First-principles data

Within DFT-LDA, InScYN3 in P3m1 (remark: doubtful) is found to have a hole effective mass (harmonic mean over directions) of 0.538 m_0.